{"compound": "Na₂CrZr₂S₆", "space_group": "C2/m", "method": "DFT-r2SCAN", "net magnetic moment μ [μB/atom]": 0.2}
{"compound": "yttrium orthoaluminate", "space_group": "Pnma", "system": "300 K", "experiment": "thermal conductivity 11 W/(m K) (orthorhombic)", "method": "DFT-r2SCAN", "κL [W/(m K)]": 11, "κ_lat without phonon-isotope scattering [W/(m K)]": 11, "phonon thermal conductivity κph in grains of size 100 nm [W/(m K)]": 6.5, "phonon thermal diffusivity [mm²/s]": 3.9, "volumetric heat capacity at constant volume [MJ/(m³ K)]": 2.94, "anharmonic linewidth/frequency (heat-capacity-weighted, %)": 1.5}